Computed values

With MACE-MPA-0 (machine-learned potential), we obtain for Ag₃Cu₃O₂ [P1] a unit cell volume (8 atoms) of 107.3 Å³.
Calculations on Nb6Si5 [Ibam] with DFT-r2SCAN yield a unit cell volume of 691.2 Å³ and a number of atoms in the cell of 44.
Calculations on PtS₄Se₂Sn₂ [P3m1] with optB88-vdW yield a unit cell volume of 208.3 Å³ and a number of formula units Z of 1.
Calculations on NiTlSe [C2/m] with DFT-r2SCAN yield a cell volume V of 268.9 Å³ and a number of formula units Z of 4.
With DFT-PBE, we obtain for B₂CoNi₃ [Fmm2] a conventional cell volume (24 atoms) of 209.9 Å³ and a volume per atom of 8.748 Å³.
With BLYP, we obtain for MgPdScSn [F4̄3m] a volume of the conventional unit cell of 329.3 Å³ and a number of formula units Z of 4.
With DFT-r2SCAN, we obtain for InO₇Ru₂Y [Imma] (remark: not the ground state) a unit cell volume of 511.5 Å³ and a number of formula units Z of 4.
Calculations on F₂La₂OSe [R3̄m] with r2SCAN+rVV10 yield a cell volume (hexagonal axes, 36 atoms) of 658.8 Å³.